Simulation summary

Calculations on CaMgIn6 (Fm-3m) with r2SCAN meta-GGA yield a volume of the unit cell of 800.3 Å³ and a number of formula units Z of 4.

Calculations on SrC2N2Se2 (C2/c) with PET-OMat-S (machine-learned potential) yield a volume of the unit cell (Z = 4) of 606.8 Å³ and a volume per atom of 21.67 Å³.

Calculations on Mo3N (P6322) with rev-vdW-DF2 yield a volume of the unit cell (Z = 2) of 104.8 Å³ and a volume per atom of 13.10 Å³.

With r2SCAN meta-GGA, we obtain for MgGa2GeN4 (Pmm2) a volume of the unit cell (8 atoms) of 93.23 Å³.

With r2SCAN+rVV10, we obtain for Ac3Sc2AsS6 (Cmc21) a volume of the unit cell of 1243 Å³ and a number of formula units Z of 4.

Calculations on Li3Zn2Be2Al3S10 (P1) with r2SCAN meta-GGA yield a volume of the unit cell of 738.4 Å³ and a number of formula units Z of 2.

With DFT (PBEsol), we obtain for Nb3Co4Ge4 (Immm) a volume of the unit cell (22 atoms) of 299.9 Å³.

With r2SCAN+D3(BJ)-ATM, we obtain for ZnN6 (P21/c) a volume of the unit cell (28 atoms) of 379.2 Å³.

With r2SCAN meta-GGA, we obtain for Pt7Ag4 (Cm) a volume of the unit cell (Z = 2) of 349.1 Å³ and a volume per atom of 15.87 Å³.

With optB88-vdW, we obtain for Sn3SSe2 (I4/mmm) a volume of the unit cell (12 atoms) of 332.1 Å³.

With r2SCANh, we obtain for Li2SnSiS4 (Cm) a volume of the unit cell of 334.4 Å³ and a number of formula units Z of 2.

With r2SCAN meta-GGA, we obtain for Sr2CrSbO6 (R-3) a volume of the unit cell (hexagonal axes) of 366.9 Å³ and a number of atoms in the cell of 30.

With DFT-LDA, we obtain for AuCuGa2Te2Se2 (C2) a volume of the unit cell of 405.8 Å³ and a number of formula units Z of 2.

With PET-OMat-S (machine-learned potential), we obtain for anti-CdI2-type Ag2O a volume of the unit cell of 43.97 Å³ and a number of formula units Z of 1.

Calculations on Rh4CuNi3Al4 (Amm2) with SevenNet-l3i5 (machine-learned potential) yield a volume of the unit cell of 374.5 Å³ and a number of formula units Z of 2.

With r2SCAN meta-GGA, we obtain for CuGeAsSe (Pca21) a volume of the unit cell (Z = 4) of 347.8 Å³.

With vdW-DF2, we obtain for Cu5Ga (Cmmm) a volume of the unit cell of 165.5 Å³ and a number of atoms in the cell of 12.

Calculations on YTlSe2 (R-3m) with SevenNet-0 (machine-learned potential) yield a volume of the unit cell (hexagonal axes, 12 atoms) of 355.6 Å³ and a volume per atom of 29.63 Å³.

Calculations on YZnIn5 (P4/mmm) with DFT-LDA yield a volume of the unit cell (7 atoms) of 159.4 Å³.

With DFT (PBEsol), we obtain for ZnHgTeSe (Cm) a volume of the unit cell of 448.5 Å³, a number of formula units Z of 4 and a volume per atom of 28.03 Å³.

Calculations on TiO2 (Pnma) with DFT (PBEsol) yield a volume of the unit cell (12 atoms) of 200.4 Å³.

With r2SCAN+rVV10, we obtain for CsSrVS4 (P21/m) a volume of the unit cell of 397.7 Å³ and a number of atoms in the cell of 14.

Calculations on BaCa2ScTi2O9 (P-3m1) with HSE06 hybrid DFT yield a volume of the unit cell of 186.0 Å³, a number of atoms in the cell of 15 and a volume per atom of 12.40 Å³.

Calculations on Zn3WO6 (Pa-3) with r2SCAN+rVV10 yield a volume of the unit cell of 954.4 Å³, a number of formula units Z of 8 and a volume per atom of 11.93 Å³.